{"compound": "trigonal Sc6C (scandium carbide)", "space_group": "No. 162", "method": "PBEsol", "lowest optical phonon frequency at Γ (imaginary shown as negative) [cm⁻¹]": 133.0}
{"compound": "rhombohedral ScInS2 (scandium indium sulfide)", "space_group": "No. 160", "method": "HSE06 + SOC", "undoped electrical conductivity over relaxation time along the a axis at 600 K [×10¹⁸ per Ω m s]": 0.0011, "undoped electrical conductivity over relaxation time along the a axis at 900 K [×10¹⁸ per Ω m s]": 0.037, "intrinsic electrical conductivity in the c direction divided by the relaxation time at 600 K [×10¹⁸ per Ω m s]": 0.0026, "intrinsic electrical conductivity in the c direction divided by the relaxation time at 900 K [×10¹⁸ per Ω m s]": 0.081}
{"compound": "amorphous Fe56W14B30", "method": "r²SCAN", "remark": "a learned potential made the glass", "material density [g/cm³]": 9.560, "⟨CN⟩": 11.8, "average bond length d_avg [Å]": 2.459, "formation energy E_f [eV/atom]": 0.0397}
{"compound": "tetragonal AgNPaSb", "space_group": "No. 129", "method": "r²SCAN", "EFG V_zz (N) [×10²¹ V/m²]": 0.25, "asymmetry parameter η of the N EFG tensor": 0.00, "N NQCC (absolute value) [MHz]": 0.121, "highest zero-field quadrupole resonance frequency of the N nuclei [MHz]": 0.091}
{"compound": "tetragonal LaMnFeP2 (lanthanum manganese iron phosphide)", "space_group": "No. 119", "method": "r²SCAN", "Fe–P nearest-neighbor distance [Å]": 2.33, "Mn–P nearest-neighbor distance [Å]": 2.33, "La–P nearest-neighbor distance [Å]": 3.17}
{"compound": "Ba3U2VO9", "space_group": "P-3m1", "method": "r2SCAN+U shifted to the HSE06 gap", "calculated absorption onset relative to the band gap [eV]": 0.20, "direct absorption onset at α = 10 μm⁻¹ [eV]": 1.99, "direct absorption coefficient at 589 nm [per μm]": 30, "maximum theoretical PV efficiency for a 0.5-micrometer-thick absorber (direct absorption only) [%]": 20.9}
{"compound": "rhombohedral V3Mn3Si2 (vanadium manganese silicide)", "space_group": "No. 160", "system": "(0001) slab", "method": "r²SCAN", "E_surf [J m-2]": 2.41}
{"compound": "CsHf3Bi5", "space_group": "P6/mmm", "system": "spin-orbit: if heavy", "method": "the bands' velocities (r2SCAN, with PBEsol's spin-orbit correction)", "Drude plasma energy at the r2SCAN level, with any correction for the spin-orbit interaction [eV]": 3.41}
{"compound": "hexagonal Pr-Bi compound Pr5Bi3", "space_group": "No. 193", "method": "r2SCAN+rVV10", "EFG V_zz (Bi) [×10²¹ V/m²]": 15.0, "asymmetry parameter η of the Bi EFG tensor": 0.66, "Bi NQCC (absolute value) [MHz]": 153, "highest zero-field quadrupole resonance frequency of the Bi nuclei [MHz]": 24.6}
{"compound": "La4Bi4O3S8F", "space_group": "I-42m", "method": "r2SCAN+rVV10", "5d-projected electron count per La site in the occupied bands": 1.2, "barycentre of the filled part of the La 5d band referenced to the Fermi energy [eV]": -4.33, "4f-projected electron count per La site in the occupied bands": 0.2, "barycentre of the filled part of the La 4f band referenced to the Fermi energy [eV]": -3.45, "6s-projected electron count per Bi site in the occupied bands": 1.9, "barycentre of the filled part of the Bi 6s band referenced to the Fermi energy [eV]": -11.48}
{"compound": "cubic K4U3NbO12 (potassium uranium niobium oxide)", "space_group": "No. 229", "method": "r2SCAN+U", "average volume of potassium atoms by Bader partitioning [Å³]": 17.7, "average volume of uranium atoms by Bader partitioning [Å³]": 15.1, "average volume of niobium atoms by Bader partitioning [Å³]": 9.3, "average volume of oxygen atoms by Bader partitioning [Å³]": 14.8}
{"compound": "SrPt5Ge2", "space_group": "Immm", "method": "r²SCAN", "volume [Å³ per atom]": 17.7}
{"compound": "orthorhombic CO5Yb2", "space_group": "No. 63", "method": "r2SCAN shifted to the HSE06 gap", "refractive index for 589 nm light polarised parallel to the a-axis": 1.74, "refractive index n along [010] at λ = 589 nm": 1.83, "refractive index n_c at 589 nm": 1.89}
{"compound": "VW", "space_group": "P21/m", "method": "r²SCAN", "interband contribution to ε_2 at 0.5 eV": 51, "interband contribution to ε_2 at 0.75 eV": 39, "interband contribution to ε_2 at 1 eV": 30, "interband contribution to ε_2 at 1.25 eV": 28, "interband contribution to ε_2 at 1.5 eV": 28, "interband contribution to ε_2 at 2 eV": 23}
{"compound": "monoclinic Ba5Al2Ge7 (barium aluminum germanide)", "space_group": "No. 12", "method": "r²SCAN", "Al–Ge nearest-neighbor distance [Å]": 2.47, "d_NN(Ge–Ge) [Å]": 2.58, "Ba–Ge nearest-neighbor distance [Å]": 3.38}
{"compound": "V(BF4)2", "space_group": "C2/m", "method": "r2SCAN+U+rVV10 and HSE06", "wavenumber of the highest-lying longitudinal polar phonon [cm⁻¹]": 1330}
{"compound": "rhombohedral Y-Ni-Cu-Al compound YNiCuAl", "space_group": "No. 160", "method": "r²SCAN", "second-order elastic constant C11 [GPa]": 196, "second-order elastic constant C12 [GPa]": 74.5, "second-order elastic constant C13 [GPa]": 58.4, "second-order elastic constant C33 [GPa]": 101, "second-order elastic constant C44 [GPa]": 34.0, "second-order elastic constant C14 [GPa]": -1.7}
{"compound": "monoclinic C16H36Ag2N4O5", "space_group": "No. 5", "method": "r2SCAN+rVV10 shifted to the HSE06 gap", "n_∞": 1.61, "high-frequency dielectric constant ε_∞": 2.59, "n(589 nm)": 1.63, "long-wavelength refractive-index anisotropy": 0.050, "Δn(589 nm)": 0.054, "Abbe number": 53}
{"compound": "tetragonal AsBiOSr4", "space_group": "No. 107", "method": "r2SCAN+rVV10", "band gap pressure coefficient [meV/GPa]": -28.5, "calculated band gap volume deformation potential [eV]": 1.27, "calculated direct band gap deformation potential ∂E_g,dir/∂ln V [eV]": 1.34, "bulk modulus B [GPa]": 44.5}
{"compound": "triclinic AsCu3O6", "space_group": "No. 2", "method": "r²SCAN", "⟨q_Bader⟩(Cu) [e]": 1.31, "⟨q_Bader⟩(As) [e]": 2.85, "⟨q_Bader⟩(O) [e]": -1.13}
{"compound": "monoclinic B2Lu2Na2O10Te", "space_group": "No. 14", "method": "r²SCAN", "second-order elastic constant C44 [GPa]": 47.7, "second-order elastic constant C55 [GPa]": 48.5, "second-order elastic constant C66 [GPa]": 51.5, "second-order elastic constant C15 [GPa]": -2.8, "second-order elastic constant C25 [GPa]": 9.9, "second-order elastic constant C35 [GPa]": -33.7}
{"compound": "ScTaTi2P2", "space_group": "I4mm", "method": "r²SCAN", "phonon-limited basal-plane resistivity at 300 K [μΩ·cm]": 19.39, "ρ_ph(300 K) along c [μΩ·cm]": 223.2, "electron-phonon coupling strength λ": 0.264, "electronic mean free path at T = 300 K [nm]": 7.842}
{"compound": "Ca2SiSe4", "space_group": "Pnma", "method": "r2SCANh", "ΔE_f [eV/atom]": -1.59}
{"compound": "4H-S2Sn", "system": "interstitial sulfur (S(i))", "method": "r2SCAN+rVV10 with HSE06 band edges", "remark": "further charges may be stable", "emission bandwidth at 300 K for electron capture by a center of charge +1 [eV]": 0.38}